Computed values

DFT-r2SCAN run on LaNiGa₆ (space group P4/mmm, no. 123) finished: g(E_F) = 0.25 per eV per atom
DFT-r2SCAN run on Sc₈Ni₂Rh (space group C2/m, no. 12) finished: CIELAB lightness = 74, a* value = 2, CIELAB b* = 1, C* = 2
DFT-r2SCAN run on GdFeO3-type SRO, copper dissolved at low concentration (remark: it replaces Ru) finished: dissolution energy at saturation = -0.31 eV, solute misfit volume = 1.6 Å³ per solute atom, impurity magnetic moment = 0.5 μ_B
DFT-r2SCAN run on manganese(III) arsenate (space group P2₁/c, no. 14) finished: enthalpy of formation = -1.65 eV/atom
r2SCAN+rVV10 run on NaTlPu₂Cl₈ (space group P2/m, no. 10) finished: energy above the hull (EAH) = 92 meV per atom, energy of cohesion = 3.94 eV/atom, mass density = 4.57 g cm⁻³, formation energy per atom including spin-orbit coupling = -2.124 eV/atom
r2SCAN+U shifted to the HSE06 gap run on SrCeInBr₆ (space group P3̄1c, no. 163) finished: photon energy at which the direct absorption coefficient reaches 1 μm⁻¹ = 4.49 eV, theoretical offset of the absorption onset above the band gap = 0.58 eV, photon energy at which the direct absorption coefficient reaches 10 μm⁻¹ = 5.74 eV, α at 589 nm (direct transitions only) = 0.00 per μm, theoretical maximum power conversion efficiency of a 0.5 μm thick solar cell from direct absorption = 0.0 %
DFT-r2SCAN run on TaRhAu (space group Imm2, no. 44) finished: free-carrier plasma frequency = 3.47 eV, r.m.s. Fermi speed = 4.33 ×10⁵ m/s, interconnect figure of merit ρλ = 18.8 ×10⁻¹⁶ Ω m², lowest Drude plasma frequency = 2.56 eV, maximum plasma energy ħω_p = 4.37 eV, ρ_0λ along the best axis = 10.9 ×10⁻¹⁶ Ω m²
r2SCAN+rVV10 run on Al–B–Si–O glass (30 at.% Al, 7.1 at.% B, 2.4 at.% Si and 60.5 at.% O) (remark: a learned potential made the glass) finished: ρ = 3.00 g cm⁻³
HSE06+SOC run on BaBeSiO₄ (space group Cm, no. 8), positive charge carriers (holes) finished: thermoelectric power (TEP) at 900 K with doping of 1e+18 per cubic centimetre = 803 μV K⁻¹, thermoelectric power (TEP) at 900 K with doping of 1e+19 per cubic centimetre = 604 μV K⁻¹, thermoelectric power (TEP) at 900 K with doping of 1e+20 per cubic centimetre = 406 μV K⁻¹, thermoelectric power (TEP) at 900 K with doping of 1e+21 per cubic centimetre = 211 μV K⁻¹
DFT-r2SCAN run on NaGeNO (space group Pmmn, no. 59) finished: frequency of the lowest Γ-point optical mode (negative values denote imaginary frequencies) = -256.8 cm^-1
DFT-PBEsol run on Y₄HfNi₅ (space group P4/mmm, no. 123) finished: V/N = 17.9 Å3/atom
DFT-r2SCAN run on Y₂TiCo₂ (space group Immm, no. 71) finished: V/N = 19.3 Å3/atom